First-principles data

C17H15BrO (No. 2) / r²SCAN+rVV10 / cell volume V (Z = 2): 656.9 Å³
YInS3 (No. 11) / r2SCAN / cell volume V: 278.3 Å³ / number of formula units Z: 2
Hf2VS3Te3 (Cm) / vdW-DF (remark: doubtful) / cell volume V (Z = 2): 487.1 Å³
Rb2HfI6 (No. 225) / r²SCAN+rVV10 / cell volume V: 1508 Å³ / number of atoms in the cell: 36